DFT results

crystal & symmetry & theory & remark & result \\
\hline
PtSeS & P3m1, trigonal & r2SCAN + SOC & The undoped crystal's own electrons and holes change the coefficient by 10 μV/K or more up to 10¹⁸ per cm³ at 300 K, up to 10¹⁹ at 600 K and up to 10²⁰ at 900 K, and the second set's often at heavier doping and lower temperature too. Those values, of which some even have their sign reversed, hang on the gap, and on giving electrons and holes the same relaxation time. r2SCAN usually makes a gap too narrow. HSE06 gives these bands a gap of 0.58 eV & undoped conductivity over relaxation time (300 K) 0.017 ×10¹⁸ per Ω m s; undoped conductivity over relaxation time (600 K) 0.77 ×10¹⁸ per Ω m s; undoped conductivity over relaxation time (900 K) 3.9 ×10¹⁸ per Ω m s \\
indium tin telluride (In2SnTe4) & I-4, tetragonal & r2SCAN + SOC & The undoped crystal's own electrons and holes change the coefficient by 10 μV/K or more up to 10¹⁹ per cm³ at 600 K and up to 10¹⁹ at 900 K, and the second set's often at heavier doping and lower temperature too. Those values, of which some even have their sign reversed, hang on the gap, and on giving electrons and holes the same relaxation time. r2SCAN usually makes a gap too narrow. HSE06 gives these bands a gap of 0.66 eV & undoped conductivity over relaxation time (a, 300 K) 0.00061 ×10¹⁸ per Ω m s; undoped conductivity over relaxation time (a, 600 K) 0.11 ×10¹⁸ per Ω m s; undoped conductivity over relaxation time (a, 900 K) 0.76 ×10¹⁸ per Ω m s; undoped conductivity over relaxation time (c, 300 K) 0.00061 ×10¹⁸ per Ω m s; undoped conductivity over relaxation time (c, 600 K) 0.10 ×10¹⁸ per Ω m s; undoped conductivity over relaxation time (c, 900 K) 0.68 ×10¹⁸ per Ω m s \\